At the DFT-r2SCAN level, RuLaGe$_3$ in I4mm shows a crystal density of 7.627 g/cm3, an average nearest-neighbor distance of 2.569 angstrom, a lattice parameter a of 4.434 angstrom, a lattice constant c of 10.14 angstrom and a ⟨d$_{NN}$⟩ (Ru site, 5-fold coordination) of 2.426 angstrom.
According to r2SCAN+rVV10, amorphous Sn55In19Si18Al8 oxide (remark: a learned potential made the glass) has a mass per unit volume of 5.737 g/cm3, an E of 105 GPa, an average cation coordination of 5.44, an average bond length of 2.012 angstrom and a formation energy per atom of -2.06 eV atom⁻¹.
According to r2SCAN+D4, Hg$_2$Au in Cmcm has a crystal density of 15.26 g/cm3, an energy above the lowest-energy combination of other phases of 63 meV atom⁻¹ and a density of states at the Fermi level of 0.29 per eV per atom.
At the DFT-r2SCAN level, ordered In$_{0.3}$Ga$_{0.2}$Al$_{0.5}$Sb$_{0.8}$As$_{0.2}$ in P1 shows a crystal density of 4.91 g/cm3, an energy above the lowest-energy combination of other phases of 30 meV atom⁻¹ and a cohesive energy of the solid of 3.14 eV atom⁻¹.
At the r2SCAN+rVV10 level, Sn$_2$Ga$_2$O$_5$ in Pnma shows a crystal density of 6.36 g/cm3, an energy above the lowest-energy combination of other phases of 296 meV atom⁻¹ and a cohesive energy of the solid of 4.58 eV atom⁻¹.
At the r2SCAN+rVV10 level, amorphous Sn$_{17.5}$In$_{10.5}$Ge$_7$O$_{64.9}$ (remark: a learned potential made the glass) shows a mass per unit volume of 6.308 g/cm3, an E of 109.878 GPa, an average cation coordination of 5.597, an average bond length of 2.054 angstrom and a formation energy per atom of -1.753 eV atom⁻¹.
According to DFT-r2SCAN, PbTm2S4 in Pnma has a crystal density of 6.71 g/cm3.
According to DFT-r2SCAN, Ga$_3$Rh in P4$_2$/mnm has a crystal density of 7.50 g/cm3.
At the r2SCAN+rVV10 level, SnInSiN$_3$ in Pnma shows a crystal density of 5.94 g/cm3, an energy above the lowest-energy combination of other phases of 94 meV atom⁻¹ and a cohesive energy of the solid of 4.70 eV atom⁻¹.
According to DFT-HSE06, ordered Ga$_{0.2}$Al$_{0.8}$Sb$_{0.4}$As$_{0.6}$ in I$\bar{4}$m2 has a crystal density of 4.250 g/cm3, an average nearest-neighbor distance of 2.527 angstrom, a lattice parameter a of 4.156 angstrom, a lattice constant c of 29.22 angstrom and a ⟨d$_{NN}$⟩ (Sb site, 4-fold coordination) of 2.619 angstrom.
According to r2SCAN+rVV10, amorphous Al60Ca40 oxynitride with 32% N (remark: a learned potential made the glass) has a mass per unit volume of 2.989 g/cm3, an E of 121.061 GPa, an average cation coordination of 4.775, an average bond length of 2.113 angstrom and a formation energy per atom of -2.602 eV atom⁻¹.
At the DFT-r2SCAN level, Zn$_2$CdS$_3$ in Cmc2$_1$ shows a crystal density of 4.41 g/cm3, an energy above the lowest-energy combination of other phases of 5 meV atom⁻¹ and a cohesive energy of the solid of 3.05 eV atom⁻¹.